HSE run on K2OsCl4F2 in #139 finished: calculated direct gap Eg^dir = 2.27 eV
HSE run on Nb7O13 in #2 finished: calculated direct gap Eg^dir = 0.40 eV
HSE run on Cu2FeInS4 in #121 finished: calculated direct gap Eg^dir = 1.45 eV
HSE run on K2AsS3 in #12 finished: calculated direct gap Eg^dir = 3.10 eV, calculated band gap with SOC = 3.03 eV